Calculations on Zr₂Se₃ in C2/m with DFT-r2SCAN yield a shear modulus of 42 GPa and a Young's modulus of 105 GPa.